{"compound": "VTaC2", "space_group": "R-3m", "method": "MACE-MPA-0 (machine-learned potential)", "volume of the conventional unit cell (hexagonal axes, Z = 3) [Å³]": 121.6}
{"compound": "beta-tin Ge", "space_group": "I41/amd", "method": "r²SCAN", "conventional cell volume [Å³]": 74.64, "number of atoms in the cell": 4}
{"compound": "WMo2", "space_group": "Fmmm", "method": "SevenNet-l3i5 (machine-learned potential)", "conventional cell volume (Z = 4) [Å³]": 192.2}
{"compound": "ZnGeTe2", "space_group": "P4/mmm", "method": "PET-OMat-S (machine-learned potential)", "unit cell volume (4 atoms) [Å³]": 102.1, "volume per atom [Å³]": 25.51}